DFT results

compound  theory  remark  hole barrier height [eV]
hafnium oxide–largely disordered CuHf interface, interfacial oxygen 4.5 nm⁻²  r²SCAN with HSE06 band edges  a learned potential made the glass; doubtful  4.469